DFT results

Within r²SCAN with HSE06 band edges, the F_Se defect in BeZn3Se4 (P-43m) (optimal growth conditions for forming the defect) is found to have an energy of defect formation with the Fermi level at the gap centre of 2.08 eV.
The Se_Br defect in PbIBr (Pnma) (optimal growth conditions for forming the defect) was studied in r²SCAN+rVV10 with HSE06 band edges, where its energy of defect formation with the Fermi level at the gap centre equals 0.58 eV.
Within r²SCAN with HSE06 band edges, N on S's site in LaCuOS (P4/nmm) (in the growth that favours it most) (remark: further charges may be stable) is found to have an energy of defect formation with the Fermi level at the gap centre of 3.44 eV.
Within r²SCAN+rVV10 with HSE06 band edges, Sn on Sb's site in kermesite (Sb2OS2) (P-1) (site 2i at 0.33 0.85 0.59, in the growth that favours it most) (remark: further charges may be stable) is found to have an energy of defect formation with the Fermi level at the gap centre of 0.99 eV.